Simulation summary

| Crystal | Symmetry | System | Theory | Remark | Result | measured |
|---|---|---|---|---|---|---|
| TaZn2Si | P4/mmm | - | optB88-vdW | - | ΔEf 0.0 eV/atom | - |
| CaPtF6 (01-12) [R-3] on top of Cu3TaSe4 (110) [P-43m] | - | - | r2SCAN+rVV10 | - | work of separation 0.462 J m-2; shortest interatomic distance across the interface 1.98 Å; interface dipole Δ 0.380 eV | - |
| SrSn (111) [Cmcm] contact on Bi2O2Se (101) [I4/mmm] | - | - | r2SCAN+rVV10 with HSE06 band edges | this method failed a lab check: a barrier's change between two metals on one substrate | barrier height ΦBn -0.597 eV; barrier height ΦBp 1.55 eV | - |
| Gd3CuGeS7 | P6_3 | - | r2SCAN and HSE06 | - | static k value 15 | - |
| wolframite-type GaTaO4 | P2/c | gallium self-interstitial | r2SCAN with HSE06 band edges | further charges may be stable | zero-phonon energy for hole capture at a centre of charge +2 4.20 eV; lattice reorganization energy λ (h⁺ capture, initial q = +2) 1.10 eV; ⟨ħω⟩ (h⁺ capture, initial q = +2) 69 meV; lower limit of the Huang-Rhys parameter for hole capture at q = +2 15.9; ΔEb (classical, nonradiative hole capture, q = +2) 2.19 eV; photoluminescence peak energy for radiative recombination of a valence-band hole with the defect in charge state +2 3.10 eV | - |
| BaAuF6 | P-1 | - | r2SCAN | - | splitting between the top valence band and the next same-spin band 1.21 eV | - |
| YCu4Al8 | I4/mmm | - | r2SCAN | - | high-energy cut-off of the phonon spectrum 48 meV | - |
| TlAgTe (101) [Pnma] on top of HfZrO4 (102) [P2_1] [ferroelectric hafnia (210)] | - | - | r2SCAN+rVV10 | - | work of separation 0.90 J m-2; shortest interatomic distance across the interface 2.46 Å; interface dipole Δ -0.08 eV | - |
| HfVSi | P4/nmm | - | r2SCAN | - | current spin polarization (I_maj − I_min)/(I_maj + I_min) 0.00 %; ωp,min over all directions 2.83 eV; maximum plasma frequency over all directions 4.23 eV; ρ0λ 16.9 10⁻¹⁶ Ω m²; ρ × λ (best axis) 13.9 10⁻¹⁶ Ω m²; ρλ figure of merit along the least favorable axis 29.4 10⁻¹⁶ Ω m² | - |
| AlPO4 | C2 | - | r2SCAN | - | static k value 4 | AlPO4 (phase not stated): static permittivity = 3 (microwave dielectric ceramic) |
| In2SiS3 | P-1 | - | r2SCAN+SOC | - | ni at 900 K 1.6e+16 cm^-3 | - |
| Cs2TlAs | Amm2 | - | r2SCAN+rVV10 | - | ΔE(VB1–VB2) 0.43 eV | - |
| CH7N5O3 | P-1 | - | r2SCAN+rVV10 | - | ΔEf -0.3 eV/atom | - |
| CaGe(PO4)2 | C2/c | - | r2SCAN | - | mass-specific heat capacity at 300 K 0.644 J/(g K) | - |
| ZrWN2 | P-6 | -3% (0001) biaxial strain | r2SCAN | - | near-Fermi-level density of states (DOS, window half-width ≈ 0.4 eV) 0.158 states/eV per atom; mean in-plane normal stress in the tension-positive convention -19.59 GPa | - |
| RaCmCl5 | C2/c | - | r2SCAN+rVV10 | - | VBM offset between the two spin channels 0.21 eV; opposite-spin conduction band edge above the CBM 0.84 eV | - |